r2SCAN+rVV10 predicts that TaScBa₂Se₆ (space group R-3m, no. 166) has a reflectance (λ = 450 nm) of 24 %, a reflectance (λ = 550 nm) of 32 %, a reflectance (λ = 633 nm) of 33 % and a reflectance (λ = 650 nm) of 33 %.
r2SCAN gives CdTm₂Ge₂ (space group P4/mbm, no. 127) a reflectance (λ = 450 nm) of 51 %, a reflectance (λ = 550 nm) of 49 %, a reflectance (λ = 633 nm) of 47 % and a reflectance (λ = 650 nm) of 47 %.
r2SCAN gives BiGa₂Ag₂ (space group I4/mmm, no. 139) a reflectance (λ = 450 nm) of 76 %, a reflectance (λ = 550 nm) of 75 %, a reflectance (λ = 633 nm) of 76 % and a reflectance (λ = 650 nm) of 76 %.
r2SCAN gives Ca3MgSn12 (space group P4/mmm) a reflectance (λ = 450 nm) of 80 %, a reflectance (λ = 550 nm) of 85 %, a reflectance (λ = 633 nm) of 85 % and a reflectance (λ = 650 nm) of 85 %.
r2SCAN gives AuAgLaGe₂ (space group I-4m2, no. 119) a reflectance (λ = 450 nm) of 49 %, a reflectance (λ = 550 nm) of 51 %, a reflectance (λ = 633 nm) of 47 % and a reflectance (λ = 650 nm) of 46 %.
r2SCAN predicts that CdCuSm (space group P-62m, no. 189) has a reflectance (λ = 450 nm) of 52 %, a reflectance (λ = 550 nm) of 58 %, a reflectance (λ = 633 nm) of 51 % and a reflectance (λ = 650 nm) of 50 %.
r2SCAN gives Rh₅Sc₂Si (space group Pbam, no. 55) a reflectance (λ = 450 nm) of 56 %, a reflectance (λ = 550 nm) of 53 %, a reflectance (λ = 633 nm) of 51 % and a reflectance (λ = 650 nm) of 50 %.
r2SCAN predicts that SnGaLa (space group P3m1, no. 156) has a reflectance (λ = 450 nm) of 50 %, a reflectance (λ = 550 nm) of 48 %, a reflectance (λ = 633 nm) of 49 % and a reflectance (λ = 650 nm) of 48 %.
r2SCAN gives RuNiFeNb (space group Pmmm, no. 47) a reflectance (λ = 450 nm) of 64 %, a reflectance (λ = 550 nm) of 65 %, a reflectance (λ = 633 nm) of 64 % and a reflectance (λ = 650 nm) of 64 %.
r2SCAN gives Al₃MnTi₄ (space group P4/mmm, no. 123) a reflectance (λ = 450 nm) of 53 %, a reflectance (λ = 550 nm) of 53 %, a reflectance (λ = 633 nm) of 52 % and a reflectance (λ = 650 nm) of 53 %.
r2SCAN gives Cu₆Ca₂As₅ (space group I4/mmm, no. 139) a reflectance (λ = 450 nm) of 42 %, a reflectance (λ = 550 nm) of 48 %, a reflectance (λ = 633 nm) of 47 % and a reflectance (λ = 650 nm) of 45 %.
r2SCAN predicts that CuRhYSi₂ (space group I-4m2, no. 119) has a reflectance (λ = 450 nm) of 37 %, a reflectance (λ = 550 nm) of 47 %, a reflectance (λ = 633 nm) of 54 % and a reflectance (λ = 650 nm) of 56 %.
r2SCAN gives Al₆AgCu₅ (space group P2/m, no. 10) a reflectance (λ = 450 nm) of 74 %, a reflectance (λ = 550 nm) of 72 %, a reflectance (λ = 633 nm) of 71 % and a reflectance (λ = 650 nm) of 70 %.
r2SCAN predicts that YRhAl4 (space group Cmcm) has a reflectance (λ = 450 nm) of 56 %, a reflectance (λ = 550 nm) of 56 %, a reflectance (λ = 633 nm) of 60 % and a reflectance (λ = 650 nm) of 60 %.
r2SCAN predicts that Zn₃Au₂Y (space group C2/m, no. 12) has a reflectance (λ = 450 nm) of 58 %, a reflectance (λ = 550 nm) of 60 %, a reflectance (λ = 633 nm) of 70 % and a reflectance (λ = 650 nm) of 71 %.
r2SCAN predicts that CuFe₃Nb₂ (space group P6₃/mmc, no. 194) has a reflectance (λ = 450 nm) of 61 %, a reflectance (λ = 550 nm) of 62 %, a reflectance (λ = 633 nm) of 63 % and a reflectance (λ = 650 nm) of 63 %.
r2SCAN predicts that GaRhMgSc (space group F-43m, no. 216) has a reflectance (λ = 450 nm) of 39 %, a reflectance (λ = 550 nm) of 38 %, a reflectance (λ = 633 nm) of 40 % and a reflectance (λ = 650 nm) of 49 %.
r2SCAN gives RhRu₃Hf₄ (space group Pmmm, no. 47) a reflectance (λ = 450 nm) of 43 %, a reflectance (λ = 550 nm) of 45 %, a reflectance (λ = 633 nm) of 49 % and a reflectance (λ = 650 nm) of 49 %.
r2SCAN gives Sn₂CaGe (space group P4/mmm, no. 123) a reflectance (λ = 450 nm) of 81 %, a reflectance (λ = 550 nm) of 82 %, a reflectance (λ = 633 nm) of 81 % and a reflectance (λ = 650 nm) of 82 %.
r2SCAN predicts that BaB₆ (barium boride) (space group Pm-3m, no. 221) has a reflectance (λ = 450 nm) of 31 %, a reflectance (λ = 550 nm) of 31 %, a reflectance (λ = 633 nm) of 32 % and a reflectance (λ = 650 nm) of 32 %.
r2SCAN predicts that Ga₂La₃Ge₂ (space group C2/m, no. 12) has a reflectance (λ = 450 nm) of 45 %, a reflectance (λ = 550 nm) of 47 %, a reflectance (λ = 633 nm) of 48 % and a reflectance (λ = 650 nm) of 48 %.
r2SCAN gives AgPt₂Sc₂ (space group P4/mbm, no. 127) a reflectance (λ = 450 nm) of 44 %, a reflectance (λ = 550 nm) of 48 %, a reflectance (λ = 633 nm) of 60 % and a reflectance (λ = 650 nm) of 62 %.
r2SCAN gives PtRhMg₄ (space group C2/m, no. 12) a reflectance (λ = 450 nm) of 51 %, a reflectance (λ = 550 nm) of 53 %, a reflectance (λ = 633 nm) of 61 % and a reflectance (λ = 650 nm) of 63 %.
r2SCAN gives RhCoMn₆ (space group P4/mmm, no. 123) a reflectance (λ = 450 nm) of 57 %, a reflectance (λ = 550 nm) of 60 %, a reflectance (λ = 633 nm) of 62 % and a reflectance (λ = 650 nm) of 62 %.
r2SCAN gives RuW₂B₂ (space group P4/mnc, no. 128) a reflectance (λ = 450 nm) of 54 %, a reflectance (λ = 550 nm) of 61 %, a reflectance (λ = 633 nm) of 66 % and a reflectance (λ = 650 nm) of 66 %.
r2SCAN+U predicts that V₂CrO₆ (space group P4₂/mnm, no. 136) has a reflectance (λ = 450 nm) of 21 %, a reflectance (λ = 550 nm) of 21 %, a reflectance (λ = 633 nm) of 24 % and a reflectance (λ = 650 nm) of 23 %.
r2SCAN predicts that RhAgSe₄ (space group P2/m, no. 10) has a reflectance (λ = 450 nm) of 45 %, a reflectance (λ = 550 nm) of 48 %, a reflectance (λ = 633 nm) of 51 % and a reflectance (λ = 650 nm) of 52 %.
r2SCAN predicts that AuAs₂ (space group C2/c, no. 15) has a reflectance (λ = 450 nm) of 48 %, a reflectance (λ = 550 nm) of 47 %, a reflectance (λ = 633 nm) of 44 % and a reflectance (λ = 650 nm) of 43 %.
r2SCAN gives SnSrSi (space group C2/m, no. 12) a reflectance (λ = 450 nm) of 50 %, a reflectance (λ = 550 nm) of 50 %, a reflectance (λ = 633 nm) of 49 % and a reflectance (λ = 650 nm) of 49 %.
r2SCAN gives Al₅Ag₅Ca₂ (space group Amm2, no. 38) a reflectance (λ = 450 nm) of 61 %, a reflectance (λ = 550 nm) of 60 %, a reflectance (λ = 633 nm) of 59 % and a reflectance (λ = 650 nm) of 59 %.
r2SCAN predicts that Mn2RuRh (space group P4/mmm) has a reflectance (λ = 450 nm) of 50 %, a reflectance (λ = 550 nm) of 55 %, a reflectance (λ = 633 nm) of 61 % and a reflectance (λ = 650 nm) of 62 %.
r2SCAN gives Al₂Ti₅C₃ (space group R-3m, no. 166) a reflectance (λ = 450 nm) of 48 %, a reflectance (λ = 550 nm) of 45 %, a reflectance (λ = 633 nm) of 46 % and a reflectance (λ = 650 nm) of 46 %.